Compound  Symmetry  System  Functional  Remark  Formation energy [eV]
ordered NbAs₀.₃₇₅P₀.₆₂₅  Amm2  neutral Nb vacancy (site 6 of 6), 32-atom cell, μi = μi(pure element)  r2SCAN  -  4.22
ordered HfS₀.₇₅Se₀.₇₅Te₀.₅  P1  neutral Se-on-S antisite defect (site 1 of 3), 24-atom cell, μi = μi(pure element)  HSE06+D3(BJ)  doubtful: it includes the strain energy of another functional's geometry  0.42
TiSi₄C₅  I4̄  neutral Si-on-C antisite defect (next to 3 Si and 1 Ti), 40-atom cell, μi = μi(pure element)  r2SCAN+D3(BJ)  -  3.57
CdNa₂Br₄  Cmmm  neutral Br vacancy (4-fold site), 28-atom cell, μi = μi(pure element)  PET-MAD-S 1.6 (machine-learned potential)  -  2.62
Rb2Se5  C2/m  neutral Se vacancy (4-fold site), 28-atom cell, Se-rich  OFR2  -  1.15
FeMgRb₂H₆  P3̄m1  neutral interstitial Fe, 60-atom cell, μi = μi(pure element)  SCAN+rVV10  doubtful: it includes the strain energy of another functional's geometry  3.65
AlPt₂Ti  P4/mmm  neutral Al vacancy, 32-atom cell, μi = μi(pure element)  PBEsol  -  1.21
Y₆C₂N  C2/m  neutral C vacancy, 36-atom cell, μi = μi(pure element)  PET-MAD-S 1.6 (machine-learned potential)  -  2.21
YCuO3  Pnma  neutral O vacancy (next to 1 Cu), 40-atom cell, from the pure elements  SevenNet-l3i5 (machine-learned potential)  -  1.45
Ba2Pt3  C2/c  neutral Pt vacancy (site 2 of 2), 30-atom cell, Ba-rich  PET-OMAD-S (machine-learned potential)  -  0.51
Ir₃CoTc₆  P2₁/m  neutral Co vacancy, cobalt chemical potential at its upper limit  r2SCAN  -  2.32
Al₇As₄Sb₃  Imm2  neutral Al-on-Sb antisite defect (site 2 of 2), 28-atom cell, μi = μi(pure element)  LAK  doubtful: it includes the strain energy of another functional's geometry  2.88
InCuGa2O4  C2/m  neutral Ga-on-Cu antisite, 32-atom cell, from the pure elements  HSE06  doubtful: it includes the strain energy of another functional's geometry  -0.48
GaZnCoRh  F4̄3m  neutral Ga-on-Rh antisite defect, 32-atom cell, μi = μi(pure element)  r2SCAN  doubtful  1.62
PdSe₆Cl₂  P2₁/c  neutral Cl-on-Pd antisite defect, 36-atom cell, μi = μi(pure element)  rev-vdW-DF2  doubtful: it includes the strain energy of another functional's geometry  1.57
strontium yttrium oxide  Pnma  neutral O vacancy, oxygen chemical potential at its upper limit  r2SCAN  -  7.06
AlAg₂Ca₅  Fmmm  neutral Ag-on-Al antisite defect, 32-atom cell, μi = μi(pure element)  PBEsol  -  -0.14
WNbS₃Se  Pm  neutral Nb vacancy, 36-atom cell, μi = μi(pure element)  r2SCAN+D3(BJ)  -  6.92
ScVFe4  F-43m  neutral C interstitial, 24-atom cell, from the pure elements  r2SCAN  doubtful  0.71
GaPtZr  P6̄2m  neutral Ga vacancy, gallium chemical potential at its upper limit  r2SCAN  Another defect let the crystal relax to a form that is 8 meV per atom lower, so the crystal may be unstable, though in a metal so small a gain may come from the sampling of k-points  2.53
ordered Mg₀.₅Zn₀.₅S₀.₅Se₀.₅  P6₃mc  neutral Mg-on-Zn antisite defect, 32-atom cell, μi = μi(pure element)  MS1  doubtful: it includes the strain energy of another functional's geometry  -1.33
M-type gadolinium tantalate  -  neutral O vacancy, Wyckoff position 8f (0.24, 0.47, 0.21), in the O-rich limit  r2SCAN  -  6.35
SnCdGeO₅  C2/c  neutral O vacancy (site 1 of 3), 32-atom cell, μi = μi(pure element)  MACE-MPA-0 (machine-learned potential)  -  3.81
CuNiRu  P3m1  neutral Ni vacancy, 27-atom cell, μi = μi(pure element)  PET-OMat-S (machine-learned potential)  -  1.68